DFT results

Compound  Space group  Method  Lowest direct band-to-band transition energy minus band gap in DD-r2SCANH [eV]
Be2(BO3)F  R32  DD-r²SCANH  0.05
Na3YP6O18  P312  DD-r²SCANH with spin-orbit coupling  0.19
Ti2Si3O10  Fdd2  DD-r²SCANH  0.02
LiGeBr3  P63  DD-r²SCANH with spin-orbit coupling  0.29
Sr2GaNbO6  I4/mmm  DD-r²SCANH with spin-orbit coupling  0.14
Tl4BaSBr4  I4/m  DD-r²SCANH with spin-orbit coupling  0.00
BeTiO3  Amm2  DD-r²SCANH  0.00
CsCuS  Cmcm  DD-r²SCANH with spin-orbit coupling  0.15
Ca2TiO4  P21/c  DD-r²SCANH  0.00
sulvanite-type Cu3TaS4  -  DD-r²SCANH with spin-orbit coupling  0.54
MgSb2O4  P42/mbc  DD-r²SCANH with spin-orbit coupling  0.00
Li2TiO3  C2/c  DD-r²SCANH  0.05
ceria (CeO2)  Fm-3m  DD-r²SCANH with spin-orbit coupling  0.13
AgVCl6  R-3  DD-r²SCANH with spin-orbit coupling  0.03
wurtzstannite Cu2ZnSiSe4  -  DD-r²SCANH with spin-orbit coupling  0.00
IrSbS  Pmn21  DD-r²SCANH with spin-orbit coupling  0.91
K2NbO3(OH)  Cm  DD-r²SCANH with spin-orbit coupling  0.78
MgCd2TeO6  R3  DD-r²SCANH with spin-orbit coupling  0.08
Sr(SCN)2  C2/m  DD-r²SCANH with spin-orbit coupling  0.11
TlSbF6  R-3  DD-r²SCANH with spin-orbit coupling  0.23
NaCa2SiN3  C2/m  DD-r²SCANH  0.15
Sr2CaF6  P-3m1  DD-r²SCANH with spin-orbit coupling  0.14
Ca4N2IBr  R-3m  DD-r²SCANH with spin-orbit coupling  0.22
Cd(NO3)Cl  Pc  DD-r²SCANH with spin-orbit coupling  0.05